Formula & Symmetry & Case & Theory & Result \\
\hline
MoO3 (molybdenum(VI) oxide) & P63/m, #176 & small electron polaron & r2SCAN & self-trapping energy 0.50 eV; trap level below the conduction band edge 1.38 eV; energy cost of the lattice distortion 0.88 eV; activation energy for hopping 0.17 eV \\
MoC (10-10) on a LaYO3 (100) substrate & - & - & r2SCAN+rVV10 & closest atomic contact across the interface 1.41 Å; dipole potential step across the interface 2.25 eV \\
KAsBr3 & C2/m, #12 & - & r2SCAN + spin-orbit coupling & spin-splitting energy ΔE (VB) 0.00 meV; spin-splitting parameter α of the valence band 0.00 eV Å; energy separation of the spin-split conduction bands 0.00 meV; SOC-induced spin-splitting parameter α (conduction band) 0.00 eV Å \\
ScZrAs2 & I41/amd, #141 & - & r2SCAN & line resistivity at 8 nm linewidth and 300 K (square cross-section, r2SCAN with any spin-orbit coupling correction) 32.5 μΩ·cm; electron Drude lifetime τD at T = 300 K from r2SCAN, with spin–orbit correction if any 8.6 fs; r2SCAN Ziman electron-phonon resistivity at 77 K, SOC-corrected where applicable 3.87 μΩ·cm; plasma energy ħω_p calculated with r2SCAN, including any SOC shift 4.54 eV; phonon-limited TCR at 300 K 0.368 % per K; maximum-to-minimum directional resistivity ratio from r2SCAN with any spin-orbit coupling correction 1.82 \\
ordered Ge0.125Si0.875 & P-4m2, #115 & (001) biaxial strain, ε = +4.5% & LDA & atomic volume 21.0 Å^3/atom \\
ZrRuAl2 & P4/mmm & - & r2SCAN & magnitude of the Ru quadrupole coupling constant 29.7 MHz; position of the highest-frequency peak in the ruthenium NQR spectrum 8.91 MHz; Vzz at the Al nucleus -1.01 ×10²¹ V/m²; Al quadrupolar asymmetry parameter ηQ 0.00; magnitude of the Al quadrupole coupling constant 3.60 MHz; position of the highest-frequency peak in the aluminum NQR spectrum 1.08 MHz \\
HoHg (110) on a La2Zr2O7 (110) substrate & - & - & r2SCAN+rVV10 & closest atomic contact across the interface 2.14 Å; dipole potential step across the interface 1.55 eV \\
Tb2MgS4 & Fd-3m, #227 & - & r2SCAN & atomic volume 24.9 Å^3/atom \\
Dy2O3 (110) on a PbSe (110) substrate & - & - & r2SCAN+rVV10 & interface separation energy 0.78 J m⁻²; closest atomic contact across the interface 2.26 Å; dipole potential step across the interface -1.09 eV \\
MgRhSn & P-62m & - & r2SCAN & Vzz at the Mg nucleus -0.75 ×10²¹ V/m²; Mg quadrupolar asymmetry parameter ηQ 0.31; magnitude of the Mg quadrupole coupling constant 3.60 MHz; position of the highest-frequency peak in the magnesium NQR spectrum 1.06 MHz; Vzz at the Sn nucleus 13.1 ×10²¹ V/m²; Sn quadrupolar asymmetry parameter ηQ 0.40 \\
Rb4CoSi2O7 & P-1, #2 & - & r2SCAN+U & closest Si–O contact distance 1.60 Å; closest Co–O contact distance 2.00 Å; closest Rb–O contact distance 2.80 Å \\
MnHf5N6 & C2/m & - & r2SCAN & Mn spin moment magnitude (with SOC) 3.97 Bohr magnetons \\
monoclinic Ga2O3 (100) deposited on SrS (100) & - & - & r2SCAN+rVV10 with HSE06 band edges & VBO (Ga2O3 relative to SrS) -2.05 eV; CBO (Ga2O3 relative to SrS) -1.30 eV \\
SrLaZn4 & Pmmm, #47 & - & r2SCAN & width of the energy range where the principal components of Re ε differ in sign 0.00 eV; average interband ε₂ between 800 and 2500 nm 40 \\
MoReS4 & - & free-standing 2D crystal, isotropic in-plane strain of +3% & PBEsol & calculated band gap 0.00 eV \\
NiSiO3 (nickel metasilicate) & C2/c, #15 & (110) facet, outermost layer O, subsurface Ni and O & r2SCAN+U & surface energy σ 1.07 J m⁻² \\